[r²SCAN+U shifted to the HSE06 gap] triclinic InV3O8 (P1): refractive index at 589 nm (at 35° from a) = 2.34, refractive index at 589 nm (at 42° from c) = 2.46, refractive index at 589 nm (at 28° from b) = 2.68
[r²SCAN+rVV10 shifted to the HSE06 gap] trigonal RbSrPuBr6 (P-31c): refractive index at 589 nm (across c) = 1.67, refractive index at 589 nm (along c) = 1.65
[r²SCAN shifted to the HSE06 gap] orthorhombic Sc2ZrF11 (Ibam): refractive index at 589 nm (along a) = 1.62, refractive index at 589 nm (along b) = 1.94, refractive index at 589 nm (along c) = 1.52
[r²SCAN shifted to the HSE06 gap with spin–orbit coupling] BiI3 (P-31m): refractive index at 589 nm (across c) = 3.85, refractive index at 589 nm (along c) = 3.51 [experiment: BiI3 (R-3): refractive index = 2.48 (single crystal, in the basal plane), refractive index = 2.26 (single crystal, along c)]
[r²SCAN+rVV10 shifted to the HSE06 gap] monoclinic SrPb2SnBr8 (P2/m): refractive index at 589 nm (at 14° from c) = 2.22, refractive index at 589 nm (along b) = 2.23, refractive index at 589 nm (at 14° from a) = 2.24
[r²SCAN+rVV10 shifted to the HSE06 gap] monoclinic AsTeSe (C2/m): refractive index at 589 nm (at 25° from a) = 3.62, refractive index at 589 nm (along b) = 5.17, refractive index at 589 nm (at 41° from c) = 5.42
[r²SCAN shifted to the HSE06 gap] triclinic ZnS2O7 (P-1): refractive index at 589 nm (at 43° from b) = 1.60, refractive index at 589 nm (at 36° from c) = 1.61, refractive index at 589 nm (at 33° from a) = 1.61
[r²SCAN+U shifted to the HSE06 gap] triclinic MgMn4O8 (P-1): refractive index at 589 nm (nearly perpendicular to the bc plane) = 2.01, refractive index at 589 nm (at 49° from c) = 2.37, refractive index at 589 nm (at 21° from b) = 2.51
[r²SCAN shifted to the HSE06 gap] trigonal CaZn(SO4)2 (P-3): refractive index at 589 nm (across c) = 1.66, refractive index at 589 nm (along c) = 1.67
[r²SCAN+rVV10 shifted to the HSE06 gap] tetragonal CuGaSnSe4 (I-4): refractive index at 589 nm (across c) = 3.44, refractive index at 589 nm (along c) = 3.45
[r²SCAN shifted to the HSE06 gap] ScGaO3 (R-3): refractive index at 589 nm (across c) = 2.01, refractive index at 589 nm (along c) = 1.96
[r²SCAN shifted to the HSE06 gap] monoclinic KNd(SO4)2 (P2_1/c): refractive index at 589 nm (along b) = 1.64, refractive index at 589 nm (at 30° from a) = 1.65, refractive index at 589 nm (at 33° from c) = 1.69
[r²SCAN+U shifted to the HSE06 gap] trigonal CsFe(SO4)2 (P-3m1): refractive index at 589 nm (across c) = 1.71, refractive index at 589 nm (along c) = 1.70
[r²SCAN+U shifted to the HSE06 gap] Mn(SO4)F (P-1): refractive index at 589 nm (at 16° from b) = 1.79, refractive index at 589 nm (at 48° from a) = 1.88, refractive index at 589 nm (at 27° from c) = 2.02
[r²SCAN+U shifted to the HSE06 gap] BaMnO(BO3) (Pnma): refractive index at 589 nm (along a) = 1.85, refractive index at 589 nm (along b) = 2.00, refractive index at 589 nm (along c) = 1.97
[r²SCAN+rVV10 shifted to the HSE06 gap] orthorhombic MgCdSe2 (Pmc2_1): refractive index at 589 nm (along a) = 2.40, refractive index at 589 nm (along b) = 2.40, refractive index at 589 nm (along c) = 2.41